First-principles data

Al1 Co4 Ga2 Mn1 (P4/mmm)
functional: r2SCAN
magnetic moment: 0.00 μB per formula unit